At the PET-OMAD-S (machine-learned potential) level, TiWIrCu (P4mm) (remark: doubtful: the cell is unstable against strain in DFT) shows a c11 of 201.9 GPa, a c12 of 265.1 GPa, a c13 of 179.9 GPa, a c33 of 325.2 GPa and a c44 of 117.2 GPa.
According to GGA-PBEsol, HfPd₂Si₂ (I4/mmm) (remark: doubtful: the cell is unstable against strain in DFT) has a c11 of 162.2 GPa, a c12 of 204.4 GPa, a c13 of 158.6 GPa, a c33 of 286.9 GPa and a c44 of 60.16 GPa.
At the GGA-PBEsol level, TaMo₃ (Pm-3m) (remark: doubtful: the cell is unstable against strain in DFT) shows a c11 of -36.26 GPa, a c12 of 379.9 GPa and a c44 of -160.9 GPa.
At the GGA-PBEsol level, D03 Cu₃Sb (remark: doubtful: the cell is unstable against strain in DFT) shows a c11 of 88.65 GPa, a c12 of 138.7 GPa and a c44 of 9.42 GPa.
According to PET-OMAD-S (machine-learned potential), CsCl-type LaIn has a c11 of 37.70 GPa, a c12 of 56.83 GPa and a c44 of 28.60 GPa.
According to MACE-MPA-0 (machine-learned potential), Ta₃Ni (Pm-3m) (remark: doubtful: the cell is unstable against strain in DFT) has a c11 of 156.0 GPa, a c12 of 171.7 GPa and a c44 of 63.08 GPa.
According to SevenNet-l3i5 (machine-learned potential), Zn₆WO₈ (Fm-3m) has a c11 of 125.0 GPa, a c12 of 141.5 GPa and a c44 of 54.08 GPa.
At the PET-OMAD-S (machine-learned potential) level, ZnAgSb (F-43m) shows a c11 of 70.59 GPa, a c12 of 75.94 GPa and a c44 of 1.78 GPa.
According to EAM (force field), NiAg₂Al (F-43m) has a c11 of 62.51 GPa, a c12 of 96.02 GPa and a c44 of 36.92 GPa.
At the MACE-MPA-0 (machine-learned potential) level, PtCu₂Al (Fm-3m) (on the lattice of ZrCu2Al) shows a c11 of 60.91 GPa, a c12 of 93.18 GPa and a c44 of 49.08 GPa.
According to PET-MAD-S 1.6 (machine-learned potential), ordered AgCl₀.₅I₀.₅ (P3m1) has a c11 of 35.65 GPa, a c12 of 30.29 GPa, a c13 of 25.20 GPa, a c33 of 34.49 GPa and a c44 of 0.55 GPa.
At the GGA-PBEsol level, TaRuAgAl (I-4m2) (remark: doubtful: the cell is unstable against strain in DFT) shows a c11 of 219.0 GPa, a c12 of 235.9 GPa, a c13 of 154.2 GPa, a c33 of 229.3 GPa and a c44 of 45.96 GPa.
According to GGA-PBE, CsKPdF₆ (F-43m) has a c11 of 23.16 GPa, a c12 of 9.60 GPa and a c44 of -0.19 GPa.
According to EAM (force field), CoTiAl₃ (P3m1) has a c11 of 51.56 GPa, a c12 of 75.54 GPa, a c13 of 47.60 GPa, a c33 of 107.4 GPa and a c44 of 9.38 GPa.
According to SevenNet-0 (machine-learned potential), TlMgBi (P4/nmm) (remark: doubtful: it relaxed to a cell whose proportions differ from the given one's by over 8%) has a c11 of 31.22 GPa, a c12 of 24.83 GPa, a c13 of 21.34 GPa, a c33 of 25.71 GPa and a c44 of -1.47 GPa.
According to MACE-MPA-0 (machine-learned potential), Au2AgSn (P-6m2) has a c11 of 66.17 GPa, a c12 of 76.68 GPa, a c13 of 61.66 GPa, a c33 of 117.9 GPa and a c44 of 20.16 GPa.
According to SevenNet-l3i5 (machine-learned potential), AgLaTa₂O₇ (P4/mmm) has a c11 of 251.1 GPa, a c12 of 7.57 GPa, a c13 of 54.96 GPa, a c33 of 127.6 GPa and a c44 of -354.0 GPa.
According to MACE-MPA-0 (machine-learned potential), TiAgCuW (P4mm) has a c11 of 213.7 GPa, a c12 of 107.0 GPa, a c13 of 124.8 GPa, a c33 of 169.9 GPa and a c44 of 43.65 GPa.